Calculated properties

compound  symmetry  method  result
ZnCaN  P4/nmm  r2SCAN+rVV10  volume of the unit cell (Z = 2) 92.58 Å³
Rb$_5$Ge$_2$H$_4$  P$\bar{1}$  r2SCAN meta-GGA  unit cell volume (11 atoms) 458.8 Å³; volume per atom 41.71 Å³
Mo$_3$Hg$_2$I$_7$Br  P$\bar{1}$  r2SCAN+rVV10  unit cell volume (Z = 2) 854.1 Å³
ScGaN2  P-4m2  GGA-PBEsol  conventional cell volume (4 atoms) 51.14 Å³